Crystal	Symmetry	Method	Result
NaScTi2O6	P21/m	HSE06	ε$_∞$ 5.13; lowest zone-center optical phonon frequency 66 1/cm; highest zone-centre vibrational frequency including the LO shift 864 1/cm
O3-lithium cobaltate	-	r2SCAN	ε$_∞$ 6.00; lowest zone-center optical phonon frequency 248 1/cm; highest zone-centre vibrational frequency including the LO shift 686 1/cm; average polar-mode frequency ⟨ω⟩ 329 1/cm
orthorhombic KRbSe$_3$	Cmc2$_1$	r2SCAN	ε$_∞$ 5.28
arsenopyrite-type RuSbTe	-	r2SCAN	ε$_∞$ 18.59; frequency of the lowest-lying optical mode 83 1/cm; highest zone-centre vibrational frequency including the LO shift 275 1/cm; highest principal index of refraction 4.49; average Born effective charge of Ru -5.73 e
Sr3O2(O2)	Cm	r2SCAN	ε$_∞$ 3.40; lowest zone-center optical phonon frequency 59 1/cm; highest zone-centre vibrational frequency including the LO shift 981 1/cm; lowest polar phonon frequency 59 1/cm; static birefringence 2.02
tetragonal CuNaTe	P4/nmm	r2SCAN	ε$_∞$ 7.50
wadeite-type potassium tetrasilicate	-	r2SCAN	ε$_∞$ 2.63
monoclinic ScLuNa$_2$O$_4$	P2/m	HSE06	ε$_∞$ 3.30; lowest zone-center optical phonon frequency 123 1/cm; highest zone-centre vibrational frequency including the LO shift 623 1/cm
tetragonal Sn$_2$Mg$_2$ScLi	P-4m2	r2SCAN	ε$_∞$ 13.27
orthorhombic CsTaF$_6$ (cesium hexafluorotantalate(V))	Cmmm	r2SCAN	ε$_∞$ 2.07; lowest zone-center optical phonon frequency -34 1/cm; highest zone-centre vibrational frequency including the LO shift 691 1/cm
trigonal CuLuSe$_2$	P3m1	r2SCAN	ε$_∞$ 8.56; lowest zone-center optical phonon frequency 74 1/cm; maximum phonon frequency ω$_{max}$ 229 1/cm
Cs2BiReO6	Fm-3m	r2SCAN	ε$_∞$ 5.99; lowest zone-center optical phonon frequency -128 1/cm; highest zone-centre vibrational frequency including the LO shift 810 1/cm